Compound, Space group, Theory, Remark, E_form [eV per atom]
tetragonal KMn₂PS, I4mm, r²SCAN+rVV10, -, -0.96
tetragonal TiHfC₂, P4/mmm, DFT-LDA, doubtful: it includes the strain energy of another functional's geometry, -0.91
tetragonal AgAuBr₄, I4/mcm, optB86b-vdW, -, -0.14
Ta2FeB7, R-3m, r²SCAN, -, -0.43
hexagonal RbPdTlH₂, P-6m2, r²SCAN+rVV10, -, -0.20
vacancy-ordered double perovskite Cs₂TiI₆, -, rev-vdW-DF2, -, -1.17
orthorhombic MgCuAl, Pnma, DFT-LDA, -, -0.18
LiGdCu2F8, I422, r²SCAN, -, -2.88
tetragonal Ti₂MoCo, P4/mmm, GGA-PBE, doubtful: it includes the strain energy of another functional's geometry, -0.22
Heusler LiAg₂Sn, Fm-3m, DFT-LDA, doubtful: it includes the strain energy of another functional's geometry, -0.26
tetragonal Na₂PdH₄, I4/mmm, r²SCAN, -, -0.32
TiFeAl2, P4/mmm, r²SCAN, -, -0.29